Computed values

Compound  Symmetry  Case  Functional  Result
NiAgGa₄  P4/mmm, No. 123  under uniaxial strain of -3% in the [001] direction  DFT (PBEsol)  average DOS within approximately ±0.2 eV of the Fermi level 0.332 states/eV per atom; uniaxial stress σ (positive in tension) -1.507 GPa
ordered Mo₀.₅W₀.₅N  P6̄m2, No. 187  -  r2SCAN meta-GGA  average DOS within approximately ±0.2 eV of the Fermi level 0.664 states/eV per atom; average v_F 4.822 10⁵ m/s